DFT results

CdI2-type silicon disulfide, N(i) center
functional: r2SCAN+rVV10, against HSE06's band edges
acceptor energy level E_A measured from the top of the valence band: 1.31 eV
distance of the deepest charge transition level from the closer band edge: 0.91 eV

ordered Mg0.5Hg0.5Te (space group R3m), Rb(Mg) center
functional: r2SCAN+rVV10, against HSE06's band edges
acceptor energy level E_A measured from the top of the valence band: 0.39 eV
distance of the deepest charge transition level from the closer band edge: 0.39 eV
defect emission peak energy: 0.31 eV
classical energy barrier to non-radiative capture at the defect: 0.07 eV